DFT results

hexagonal Zr<sub>2</sub>BiSb in No. 194 | r²SCAN+rVV10 | abs(C<sub>Q</sub>) for Bi 68.4 MHz | highest-frequency Bi NQR line 11.4 MHz | V<sub>zz</sub> at the Sb nucleus 3.71 ×10²¹ V/m² | EFG asymmetry (Sb) 0.00 | abs(C<sub>Q</sub>) for Sb 48.8 MHz | highest-frequency Sb NQR line 14.6 MHz
orthorhombic Ag<sub>3</sub>PSe<sub>4</sub> in No. 31, inner-shell 3d electrons of Se atoms, reference: 2H-NbSe2, in space group 194 | r2SCAN | binding energy with respect to the top of the valence band 54.03 eV | binding energy shift ΔE<sub>B</sub> 0.93 eV | initial-state term of the binding energy shift ΔE<sub>B</sub> 0.43 eV | final-state part of the XPS binding energy shift 0.50 eV
cubic Mn<sub>2</sub>CoZn in No. 216 | MACE-MPA-0 (machine-learned potential) (remark: not the ground state) | cell volume per atom 12 A^3/atom
trigonal Mg<sub>3</sub>Ru<sub>3</sub>Ga<sub>2</sub>B in No. 157, substitutional indium on the gallium site, 1/6 substitution | r2SCAN | substitution energy E<sub>sub</sub> 1.0 eV
hexagonal CeRhPb in No. 189 | r2SCAN | net spin moment 0.0 Bohr magnetons per atom
LaZn3 in Pmmn | r2SCAN | V<sub>zz</sub> at the La nucleus -2.38 ×10²¹ V/m² | EFG asymmetry (La) 0.56 | abs(C<sub>Q</sub>) for La 11.8 MHz | highest-frequency La NQR line 2.45 MHz
trigonal Mg<sub>3</sub>Cd<sub>2</sub>HgSe<sub>6</sub> in No. 156, 8 GPa | SCAN | electron band mass 0.15 m_0
tetragonal BaGaAlTe<sub>4</sub> in No. 125, T = 600 K | r²SCAN+rVV10 | a-axis lattice thermal conductivity 0.76 W m⁻¹ K⁻¹ | lattice thermal conductivity along the b axis 0.76 W m⁻¹ K⁻¹ | lattice thermal conductivity κ<sub>l</sub> in the c direction 1.2 W m⁻¹ K⁻¹
tetragonal Ca<sub>4</sub>AsPO in No. 107, hole-type charge carriers | HSE06 with spin–orbit coupling | thermoelectric power (TEP) at 900 K with doping of 1e+18 per cubic centimetre 680 μV K⁻¹ | thermoelectric power (TEP) at 900 K with doping of 1e+19 per cubic centimetre 483 μV K⁻¹ | thermoelectric power (TEP) at 900 K with doping of 1e+20 per cubic centimetre 291 μV K⁻¹ | thermoelectric power (TEP) at 900 K with doping of 1e+21 per cubic centimetre 131 μV K⁻¹
CsPr(CO3)2 in P-1 | r2SCAN | elastic stiffness constant C<sub>11</sub> 74.5 GPa | elastic stiffness constant C<sub>12</sub> 24.0 GPa | elastic stiffness constant C<sub>13</sub> 37.7 GPa | elastic stiffness constant C<sub>22</sub> 59.5 GPa | elastic stiffness constant C<sub>23</sub> 40.8 GPa | elastic stiffness constant C<sub>33</sub> 87.0 GPa
Mn6OF11 in C2 | r²SCAN+U | net spin moment 0.5 Bohr magnetons per atom
triclinic Rb<sub>2</sub>UO<sub>2</sub>Cl<sub>4</sub>·2H<sub>2</sub>O in No. 2 | r2SCAN | elastic stiffness constant C<sub>11</sub> 23.6 GPa | elastic stiffness constant C<sub>12</sub> 8.0 GPa | elastic stiffness constant C<sub>13</sub> 13.6 GPa | elastic stiffness constant C<sub>22</sub> 23.2 GPa | elastic stiffness constant C<sub>23</sub> 12.6 GPa | elastic stiffness constant C<sub>33</sub> 24.6 GPa
Sc3Pd4Ga in P4/mmm | r2SCAN | CIELAB lightness L* 68 | a* (CIELAB colour) 11 | yellowness (b*) 10 | CIE 1976 a,b chroma 15
tetragonal Ti<sub>6</sub>CN<sub>2</sub> in No. 136 | r2SCAN | modulus of elasticity in shear 131 GPa | Young's modulus 324 GPa
orthorhombic YRhCuAu in No. 47 | r2SCAN | ρλ product along the least favorable axis 37.9 ×10⁻¹⁶ Ω m²
tetragonal AcPdSi<sub>3</sub> in No. 107 | r2SCAN | number of electrons in occupied 3p states per Si atom 2.7 | centroid of the occupied Si 3p PDOS (E<sub>F</sub> = 0) -3.85 eV
tetragonal Nb<sub>2</sub>WMo<sub>2</sub> in No. 139 | PBEsol (remark: without LO-TO splitting) | highest Γ-point phonon frequency 252 cm-1
tetragonal Ca<sub>2</sub>YCu<sub>3</sub> in No. 123 | PET-MAD-S 1.6 (machine-learned potential) (remark: without LO-TO splitting) | highest Γ-point phonon frequency 186 cm-1
orthorhombic KLaPt<sub>2</sub>O<sub>6</sub> in No. 31, wavelength: 193 | HSE06 with independent particles | α<sub>HSE06</sub>(193 nm) 70.22 per μm | electronic dielectric constant ε<sub>∞</sub> (HSE06, IPA) 7.90
orthorhombic LaBi<sub>2</sub> in No. 65 | PBEsol | ρ 9.977 g/cc | ⟨d<sub>NN</sub>⟩ 3.328 Å | a-axis length 4.703 Å | unit cell dimension b 16.85 Å | c 4.678 Å | shortest interatomic distance involving Bi 3.293 Å
skutterudite LaOs<sub>4</sub>Sb<sub>12</sub> | r2SCAN | bulk modulus 110 GPa
cubic La<sub>6</sub>C<sub>2</sub>SnSb in No. 225 | HSE06 | bulk modulus 68 GPa
WAlB MAB phase, (110)-oriented surface, top layer half a plane of Al, then B | r2SCAN | work function Φ 4.6 eV
monoclinic ordered CaSe<sub>0.2</sub>S<sub>0.8</sub> in No. 12, sulfur self-interstitial | r²SCAN with HSE06 band edges | photoluminescence linewidth at room temperature for recombination of a valence-band hole with the defect in charge state -2 0.62 eV
triclinic C<sub>13</sub>H<sub>16</sub>F<sub>3</sub>NO in No. 2 | r²SCAN+rVV10 | electron band mass 6.80 m_0
tetragonal NbW<sub>3</sub> in No. 123 | r2SCAN | Bader partial charge averaged over Nb sites 0.80 e | Bader partial charge averaged over W sites -0.27 e
CuIn2GeO6 in P1 | r²SCAN+U | Néel temperature T<sub>N</sub> 3.7 K | T<sub>MF</sub> 4.8 K | T<sub>CW</sub> -0.59 K | energy span of the magnon dispersion 3.2 meV | largest spin-wave velocity 1.2 km s⁻¹ | velocity of the slowest spin waves 0.53 km s⁻¹
monoclinic ordered WTe<sub>1.25</sub>S<sub>0.75</sub> in No. 8 | RS-DDH | calculated band-gap energy 1.1 eV
orthorhombic Rh<sub>3</sub>Si<sub>4</sub> in No. 62 | r2SCAN | ρλ product along the least favorable axis 106 ×10⁻¹⁶ Ω m²
monoclinic Bi<sub>3</sub>SeS<sub>3</sub> in No. 11, (010)-oriented surface, thickness t = 9.6 Å | r2SCAN | average DOS within approximately ±0.2 eV of the Fermi level 0.229 states/eV per atom
Li2CaPaSe4 (lithium calcium protactinium selenide) in I-4m2, #119 | r2SCAN | cell volume per atom 24 A^3/atom
SrLaAgSe2S in Cmcm | r²SCAN+rVV10 | V<sub>zz</sub> at the Ag nucleus 1.95 ×10²¹ V/m² | EFG asymmetry (Ag) 0.47 | V<sub>zz</sub> at the Sr nucleus -2.86 ×10²¹ V/m² | EFG asymmetry (Sr) 0.36 | abs(C<sub>Q</sub>) for Sr 21.1 MHz | highest-frequency Sr NQR line 3.48 MHz